Calculated properties

Within r²SCAN, Ta2V4Zn3N3 in C2/c is found to have a volume of the conventional unit cell (Z = 4) of 565.4 Å³.
Within GGA-PBE, YScCu4Si4 in P4/mmm is found to have a volume of the conventional unit cell of 153.4 Å³, a number of atoms in the cell of 10 and a volume per atom of 15.34 Å³.
Within r²SCAN, Co2Pb3 in P-3m1 is found to have a volume of the conventional unit cell of 107.8 Å³ and a number of formula units Z of 1.
Within PET-MAD-S 1.6 (machine-learned potential), Ga2AlN3 in P3m1 is found to have a volume of the conventional unit cell of 132.7 Å³ and a number of formula units Z of 2.
Within r²SCAN, Cd2(O2)F2 in P21/c is found to have a volume of the conventional unit cell of 155.2 Å³ and a number of atoms in the cell of 12.
HfZr2VN4 in Pmmm was studied in GAM, where its volume of the conventional unit cell (Z = 1) equals 92.71 Å³.
Within r²SCAN, Dy2Fe15Co2C in C2/m is found to have a volume of the conventional unit cell (40 atoms) of 527.6 Å³ and a volume per atom of 13.19 Å³.
Rb3CeBi2S6 in C2/m was studied in r2SCAN+rVV10, where its volume of the conventional unit cell equals 690.7 Å³ and its number of formula units Z equals 2.